When trigonal Ce1 Li2 P2 (#164) is calculated with r²SCAN + SOC (remark: The undoped crystal's own electrons and holes change the coefficient by 10 μV/K or more up to 10¹⁸ per cm³ at 600 K and up to 10¹⁹ at 900 K, and the second set's often at heavier doping and lower temperature too. Those values hang on the gap, and on giving electrons and holes the same relaxation time. r2SCAN usually makes a gap too narrow. HSE06 gives these bands a gap of 1.36 eV), the undoped conductivity over relaxation time (600 K) is 0.014 ×10¹⁸ per Ω m s and the undoped conductivity over relaxation time (900 K) is 0.36 ×10¹⁸ per Ω m s.
When a (1 1 0) slab of cubic Co4 Cu1 Ga1 S8 (#216) (half a plane of S termination above 2 Co) is calculated with r2SCAN, the work function is 5.28 eV.
We ran r²SCAN with HSE06 band edges on Sc-site Zr (ZrSc) in cubic F3 Sc1 (#221) and found that its transition level above valence band (+1/0) is 7.68 eV and its transition level below conduction band (+1/0) is 1.12 eV.
We ran r²SCAN+rVV10 on tetragonal Cu4 Ni3 Rh1 (#139) (external pressure of 10 GPa) and found that its density of states within about 0.2 eV of the Fermi level is 1.132 states/eV per atom, its spin polarisation near the Fermi level is -68.75 % and its largest spin moment on one atom is 0.672 μB.
When Mg-site Li (LiMg) in tetragonal ordered Mg0.5Cd0.5S (#115) is calculated with the study of a defect (r²SCAN, against HSE06's band edges, with one trapped carrier's self-interaction removed), the defect's formation energy in mid-gap, under the growth that favours it is 0.37 eV.
When triclinic C2H4CuN8O2 (#2) is calculated with r²SCAN+rVV10, the mean Bader basin volume (Cu) is 9.9 Å³, the mean Bader basin volume (C) is 6.6 Å³, the mean Bader basin volume (O) is 16.6 Å³, the mean Bader basin volume (N) is 12.1 Å³ and the mean Bader basin volume (H) is 1.7 Å³.
When orthorhombic Ba1 Ga4 O8 Sr1 (#44) is calculated with r2SCAN, the elastic constant (C11) is 136 GPa, the elastic constant (C12) is 53.7 GPa, the elastic constant (C13) is 48.2 GPa, the elastic constant (C22) is 171 GPa, the elastic constant (C23) is 69.7 GPa and the elastic constant (C33) is 139 GPa.
When LiSm2MnS5 (Cmc21) is calculated with HSE06 (remark: 4f levels left out), the calculated least direct gap is 1.04 eV.
When SrNb2O6 (P63/mcm) is calculated with r2SCAN, the field gradient Vzz (Sr) is -3.09 ×10²¹ V/m², the field gradient's asymmetry (Sr) is 0.00, the quadrupole coupling size (Sr) is 22.8 MHz, the highest NQR line (Sr) is 3.80 MHz, the field gradient Vzz (Nb) is 0.37 ×10²¹ V/m² and the field gradient's asymmetry (Nb) is 0.00.
We ran HSE06 on a B–N defect pair (B(Al)–N(i)) in wurtzite AlN (remark: the host may rearrange around B_Al–N_i(-3); B_Al–N_i(-3) may not be converged) and found that its metastable transition level above valence band (-2/-3) is 4.21 eV and its metastable transition level below conduction band (-2/-3) is 1.39 eV.
When Sr5(AsO4)3Cl apatite is calculated with r2SCAN, the electron density of states mass is 0.46 m_e, the effective density of conduction states at 300 K is 7.7e+18 per cm³, the distance to the next conduction band is 1.46 eV, the hole mass is 6.3 m_e, the hole density of states mass is 9.3 m_e and the effective density of valence states at 300 K is 7.2e+20 per cm³.
When monoclinic Cs1 O12 P3 Th2 (#15) is calculated with r²SCAN + SOC, the valence spin splitting is 0.00 meV, the valence spin splitting coefficient α is 0.00 eV Å, the conduction spin splitting is 0.00 meV and the conduction spin splitting coefficient α is 0.00 eV Å.